DFT results

compound & space group & theory & result \\
\hline
Ba2CdSe2F2 & P-4m2 & PET-MAD-S 1.6 (machine-learned potential) & lowest optical phonon at the zone centre (negative if imaginary) 61.04 cm⁻¹ \\
Sc$_{13}$Ni$_6$In & R-3m, rhombohedral & r2SCAN meta-GGA & unscreened plasma energy of free electrons 1.52 eV; least unscreened plasma energy over polarisations 1.16 eV; lowest plasmon 13.09 eV; plasmonic quality −ε1/ε2 at 633 nm 0.06; sunlight absorbed by an opaque piece 44 %; daylight through a 10 nm film 25 % \\